Computed values

Within DFT (r2SCAN), NiRhSn$_{2}$ (space group Pmc2$_{1}$, orthorhombic) is found to have an absorption of a small sphere in water (400 to 700 nm) of 14 μm²/μm³ and an absorption of a small sphere in water (700 to 1350 nm) of 4.4 μm²/μm³.
Within DFT (r2SCAN), SrLa$_{2}$In$_{3}$ (space group P4/mmm, tetragonal) is found to have an absorption of a small sphere in water (400 to 700 nm) of 21 μm²/μm³ and an absorption of a small sphere in water (700 to 1350 nm) of 4.6 μm²/μm³.
CaMg$_{2}$Au$_{6}$ (space group Immm, orthorhombic) was studied in DFT (r2SCAN), where its absorption of a small sphere in water (400 to 700 nm) equals 28 μm²/μm³ and its absorption of a small sphere in water (700 to 1350 nm) equals 4.0 μm²/μm³.
Within DFT (r2SCAN), CaYCu$_{2}$ (space group Amm2, orthorhombic) is found to have an absorption of a small sphere in water (400 to 700 nm) of 35 μm²/μm³ and an absorption of a small sphere in water (700 to 1350 nm) of 4.3 μm²/μm³.
Cu$_{2}$NiS$_{4}$ (space group Imma, orthorhombic) was studied in DFT (r2SCAN), where its absorption of a small sphere in water (400 to 700 nm) equals 27 μm²/μm³ and its absorption of a small sphere in water (700 to 1350 nm) equals 6.6 μm²/μm³.
Within DFT (r2SCAN), HfTi$_{2}$Ni$_{2}$ (space group P4/mbm, tetragonal) is found to have an absorption of a small sphere in water (400 to 700 nm) of 14 μm²/μm³ and an absorption of a small sphere in water (700 to 1350 nm) of 3.9 μm²/μm³.
Within r2SCAN+rVV10, YSc2Te4 (space group C2/m) is found to have an absorption of a small sphere in water (400 to 700 nm) of 8.9 μm²/μm³ and an absorption of a small sphere in water (700 to 1350 nm) of 5.7 μm²/μm³.
Within DFT (r2SCAN), Mg$_{8}$Pt$_{2}$Au (space group Immm, orthorhombic) is found to have an absorption of a small sphere in water (400 to 700 nm) of 22 μm²/μm³ and an absorption of a small sphere in water (700 to 1350 nm) of 2.9 μm²/μm³.